Simulation summary

RuTiGa$_{14}$Bi$_8$O$_{36}$ [No. 3] was studied in r²SCANh, where its total magnetic moment equals 0.00 μB per formula unit.